vdW-DF-cx predicts that a neutral Al-site vacancy (V_Al) (next to 8 Al and 2 Rh) in triclinic LaRhAl11 (P-1, No. 2) (26-atom supercell, referenced to the pure elements) (remark: doubtful: it includes the strain energy of another functional's geometry) has an E_f of 0.34 eV.